Simulation summary

CaScBi2 (space group R-3m) by r²SCAN+rVV10 → volume of the conventional unit cell (hexagonal axes, Z = 3) 359.9 Å³
ScNbMo2Fe2 (space group Imm2) by DFT (PBEsol) → volume of the conventional unit cell (Z = 2) 178.6 Å³, volume per atom 14.88 Å³
monoclinic HfTiSi3Ge (space group Cm, no. 8) by DFT (PBEsol) → volume of the conventional unit cell 367.6 Å³, number of atoms in the cell 24, volume per atom 15.32 Å³
triclinic LaAgSb2O5 (space group P-1, no. 2) by r²SCAN+rVV10 → volume of the conventional unit cell (72 atoms) 1138 Å³